[HSE06] Ra4AsP3H4 (R3m): computed band gap = 1.66 eV
[N12-SX] Al2Mg6Sr (No. 123), +1.5% biaxial strain in the (001) plane: computed band gap = 0.00 eV
[HSE06] CsF2 (No. 139): computed band gap = 0.00 eV
[HSE06] ordered Mg0.2Cd0.8Te (No. 119): computed band gap = 1.81 eV
[HSE06] Mo2TlCsO8 (No. 164): computed band gap = 4.74 eV
[HSE06] AgPdZr (No. 107), (110)-oriented surface, 7.4 Å film: computed band gap = 0.00 eV
[RS-DDH] AgCdAsS4 (I-4): computed band gap = 2.66 eV
[HSE06] C4H7BrAtNS2 (No. 9): computed band gap = 3.46 eV
[HSE06] ordered PbMgS0.5Se1.5 (No. 99), at 1.5 GPa: computed band gap = 1.47 eV
[HSE06] MnZn2AgS4 (No. 121): computed band gap = 0.00 eV
[HSE06] Mn3Cr2SbP6O24 (No. 1): computed band gap = 1.13 eV
[HSE06] ordered In0.25Al0.75As0.25P0.75 (No. 38): computed band gap = 1.62 eV